DFT results

At the DFT-r2SCAN level, GaMn<sub>3</sub>Nb<sub>2</sub> (space group C2) shows an unscreened plasma frequency of 1.85 eV, a v<sub>F</sub>,rms of 1.60 ×10⁵ m/s, a ρλ of 24.2 ×10⁻¹⁶ Ω m², a minimum plasma frequency of 1.65 eV, a largest principal plasma frequency of 1.96 eV and a ρλ product along the best axis of 22.1 ×10⁻¹⁶ Ω m².
According to DFT-r2SCAN, a neutral O vacancy (V<sub>O</sub>) in lithium orthotantalate (space group P2/c) (site 4g at 0.43 0.39 0.57, O-rich) has an energy of formation of 6.56 eV.
According to r2SCAN+U, tavorite lithium iron hydroxyphosphate has a Neel temperature of 83 K, a mean-field ordering temperature of 196 K, a Θ<sub>CW</sub> of -219 K, a magnon band width of 21 meV, a fastest spin-wave speed of 10 km s⁻¹ and a slowest magnon speed of 2.0 km s⁻¹.
According to DFT-r2SCAN, Hf<sub>3</sub>AsS<sub>3</sub> (space group P6<sub>3</sub>/m) has a magnetic moment of 0.00 μB/atom.
At the DFT-HSE06 level, ZrY<sub>2</sub>S<sub>5</sub>(001) surface (space group Pnma) (top layer S, then 3 S, from the bulk band edges) shows a surface EA of 4.59 eV.
According to r2SCAN+rVV10 with HSE06 band edges, Pbcn Mo2C(101) on P-31m InSiTe3(0001) (remark: this method failed a lab check: a barrier's change between two metals on one substrate) has a Schottky barrier Φ<sub>n</sub> of 0.0691 eV and a Schottky barrier Φ<sub>p</sub> of 0.804 eV.
At the BEEF-vdW level, CdRb<sub>2</sub>F<sub>2</sub>I<sub>2</sub> (space group I4/mmm) shows a hole conductivity effective mass (directional harmonic mean) of 2.139 m₀, an arithmetic mean of the Voigt and Reuss shear moduli of 7.99 GPa, a Hill-averaged Young's modulus of 20.26 GPa, an elastic tensor component C<sub>11</sub> of 31.04 GPa and an elastic tensor component C<sub>12</sub> of 20.60 GPa.
According to DFT-PBEsol, RuFeP<sub>2</sub> (space group Imm2) has a lattice constant a of 3.111 angstrom, a b lattice parameter of 4.881 angstrom, a lattice parameter c of 6.534 angstrom, a density of 7.327 g/cm^3, an average nearest-neighbor distance ⟨d<sub>NN</sub>⟩ of 2.298 angstrom and an average nearest-neighbor distance around P (CN = 8) of 2.372 angstrom.
According to DFT-r2SCAN, NaKS (space group Pnma) has an energy spacing of the two uppermost valence bands of 0.00 eV.
At the r2SCAN+rVV10 level, La2AgAlTe5 (space group Cmc21) shows an effective electron mass in the a direction of 0.29 m₀, an electron effective mass along the c axis of 1.6 m₀ and an electron m* (∥ b) of 6.3 m₀.
According to r2SCAN+rVV10 with HSE06 band edges, the 2D heterostructure Mo<sub>x</sub>W<sub>1−x</sub>S<sub>2</sub> (x = 0.5)/PtS<sub>2</sub> (remark: this method failed a lab check: barrier for holes) has a valence band lineup (PtS<sub>2</sub> measured from Mo<sub>0.5</sub>W<sub>0.5</sub>S<sub>2</sub>) of -0.832 eV.
According to r2SCAN+rVV10 with HSE06 band edges, a film of MoO<sub>2</sub>(100) (P4<sub>2</sub>/mnm) on Lu<sub>2</sub>Si<sub>2</sub>O<sub>7</sub>(110) (C2/m) (remark: this method failed a lab check: a barrier's change between two metals on one substrate) has a Schottky barrier Φ<sub>n</sub> of 3.41 eV and a Schottky barrier Φ<sub>p</sub> of 3.31 eV.